Computed values

formula, space group, functional, conventional cell volume (Z = 1) [Å³]
trigonal Al3B5N8, "P3m1, trigonal", r2SCAN+D3(BJ), 161.8